DFT results

When fergusonite LuNbO4 (space group C2/c) is calculated with hybrid DFT (HSE06), the calculated energy band gap is 5.23 eV.

We ran r2SCAN shifted to the HSE06 gap on BaEuCl₂F₂ (space group P4mm) and found that its n(0) is 1.70, its ε_∞ is 2.89, its optical constant n at 589 nm is 1.72, its long-wavelength birefringence is 0.014, its 589 nm birefringence is 0.016 and its ν_d is 40.

We ran r2SCAN+U on PbZnCoF₆ (space group P3̄1c) and found that its μ_Co is 2.65 μ_B.

When SrO2 (space group C2/c) (at 5 GPa) is calculated with DFT-PBEsol, the softest optical mode frequency at q = 0 (negative if unstable) is 43.43 1/cm.

When TaRh₂ (space group Cmcm) (ε_biax = -3.6% in the (010) plane, all other strains zero) is calculated with SevenNet-l3i5 (machine-learned potential), the softest optical mode frequency at q = 0 (negative if unstable) is 77.41 1/cm.

When electrons in Ca4P2Te (space group I-42d) is calculated with r2SCAN + spin-orbit coupling, the S (600 K, doping 1e+18 cm⁻³) is -784 uV/K, the S (600 K, doping 1e+19 cm⁻³) is -586 uV/K, the S (600 K, doping 1e+20 cm⁻³) is -389 uV/K and the S (600 K, doping 1e+21 cm⁻³) is -198 uV/K.

When CaPt₄Tl (space group F4̄3m) is calculated with DFT (r2SCAN), the absorption cross section per unit volume of a small sphere in water from 400 to 700 nm is 11 μm²/μm³ and the absorption cross section per unit volume of a small sphere in water from 700 to 1350 nm is 4.8 μm²/μm³.

We ran DFT (r2SCAN) on LaCuP₂ (space group P4/nmm) and found that its density of states at the Fermi level is 0.25 per eV per atom.